crystal, symmetry, system, functional, result
TaHfN2, "P-6m2, hexagonal", -, PBE+SOC, density of states within about 0.2 eV of the Fermi energy 0.316 states/eV per atom; Fermi-surface average of vF 4.947 10⁵ m/s
Re2BaB6, "Immm, orthorhombic", -, r2SCAN, bulk elastic modulus 238 GPa
MnRuO4, I41md, -, r2SCAN, theoretical Eg^dir 0.50 eV
Co3Pd, Pmmm, "(110) surface, 4.1 Å film", PBEsol, net magnetization 1.46 μB/atom